First-principles data

Compound & Space group & Theory & Result \\
\hline
BaPtBi & P-6m2 & r2SCAN+rVV10, harmonic, at constant volume & harmonic vibrational heat capacity at 298 K calculated with r2SCAN 73.8 J/(mol K) \\
Si$_{2}$As$_{2}$O & Cmc2$_{1}$, no. 36 & DFT (PBEsol) & minimum optical phonon frequency ω$_{min}$ at the Γ point (imaginary modes negative) 68.58 1/cm; average high-frequency dielectric constant 9.225; average linear thermal expansion coefficient at 300 K 4.500 ×10⁻⁶ K⁻¹; mode-averaged Grüneisen parameter at T = 300 K 0.190; C$_{p}$ at 300 K 101.80 J/(mol K); entropy S at T = 298.15 K 123.70 J/(mol K) \\